[r2SCAN+rVV10] rhombohedral PrCsS2 [R-3m]: volume of the conventional unit cell (hexagonal axes) = 377.2 Å³, number of atoms in the cell = 12